compound & symmetry & method & result & experimental value \\
\hline
ZrTiPtS$_{6}$ & P3m1 & r2SCAN+D3(BJ) & crystallographic density D$_{x}$ 4.807 g/cm³; mean nearest-neighbour distance 2.457 angstrom; unit cell dimension a 3.544 angstrom; lattice parameter c 16.72 angstrom; mean bond length between the Pt site and its 6 nearest neighbours 2.386 angstrom & - \\
Ti$_{6}$Fe$_{7}$Al$_{17}$ & Fm$\bar{3}$m & r2SCAN & crystallographic density D$_{x}$ 4.45 g/cm³; cohesive energy 4.44 eV atom⁻¹; DOS(E$_{F}$) 0.397 per eV per atom & - \\
TiTaC$_{2}$ & I4$_{1}$/amd & r2SCAN & crystallographic density D$_{x}$ 9.86 g/cm³; E$_{hull}$ (compound itself excluded from the hull) -3 meV/atom; cohesive energy 7.87 eV atom⁻¹; DOS(E$_{F}$) 0.27 per eV per atom & - \\
Nb2Se5 & C2/m & PBEsol & crystallographic density D$_{x}$ 5.205 g/cm³; mean nearest-neighbour distance 2.457 angstrom; unit cell dimension a 35.16 angstrom; b-axis length 4.895 angstrom; lattice parameter c 21.26 angstrom; β (conventional cell) 125.9 degrees & - \\
Y$_{2}$HfN$_{3}$ & C2/m & r2SCAN & crystallographic density D$_{x}$ 8.22 g/cm³; E$_{hull}$ (compound itself excluded from the hull) 2 meV/atom; cohesive energy 6.81 eV atom⁻¹; DOS(E$_{F}$) 0.17 per eV per atom & - \\
CuBSeS & Cc & r2SCAN & crystallographic density D$_{x}$ 4.99 g/cm³; E$_{hull}$ (compound itself excluded from the hull) 35 meV/atom; cohesive energy 4.20 eV atom⁻¹ & - \\
Ge$_{4}$As$_{2}$Te$_{7}$ & R$\bar{3}$m & r2SCAN+rVV10 & crystallographic density D$_{x}$ 6.30 g/cm³; E$_{hull}$ (compound itself excluded from the hull) 38 meV/atom; cohesive energy 3.08 eV atom⁻¹ & density 6.3 g/cm³ (trigonal, X-ray density) \\
Ta$_{3}$Te$_{5}$ & C2/m & r2SCAN+rVV10 & crystallographic density D$_{x}$ 9.27 g/cm³; E$_{hull}$ (compound itself excluded from the hull) 20 meV/atom; cohesive energy 5.09 eV atom⁻¹; DOS(E$_{F}$) 0.40 per eV per atom & - \\
lithium manganese(III) oxide & I4$_{1}$/a & r2SCAN+U & crystallographic density D$_{x}$ 4.24 g/cm³; E$_{hull}$ (compound itself excluded from the hull) 37 meV/atom & LiMnO2 (orthorhombic, Pmmn): density 4.2 g/cm³ \\
Ce$_{3}$Sn$_{5}$ & Cmcm & r2SCAN & crystallographic density D$_{x}$ 7.43 g/cm³; E$_{hull}$ (compound itself excluded from the hull) 7 meV/atom; cohesive energy 4.24 eV atom⁻¹; DOS(E$_{F}$) 0.82 per eV per atom & - \\
MgPo & F-43m & r2SCAN & crystallographic density D$_{x}$ 5.25 g/cm³; E$_{hull}$ (compound itself excluded from the hull) -402 meV/atom; cohesive energy 2.72 eV atom⁻¹ & MgPo (NiAs type, P63/mmc): density 6.7 g/cm³ (calculated from lattice parameters) \\
Hf$_{2}$TaV$_{3}$O$_{14}$ & R$\bar{3}$ & r2SCAN+U & crystallographic density D$_{x}$ 4.26 g/cm³; E$_{hull}$ (compound itself excluded from the hull) 49 meV/atom & - \\